Simulation summary

r2SCAN+U predicts that triclinic LiMnC<sub>2</sub>O<sub>6</sub> (P-1, triclinic) has a volume of 9.3 Å³/atom.

r2SCAN shifted to the HSE06 gap predicts that Tl2BaZnF6 (R-3) has an onset of direct absorption at 1 per μm of 5.52 eV, a theoretical onset above band gap of 0.21 eV, an onset of direct absorption at 10 per μm of 5.63 eV, a direct absorption at 589 nm of 0.00 per μm and an efficiency of an ideal solar cell 0.5 μm thick by direct absorption of 0.0 %.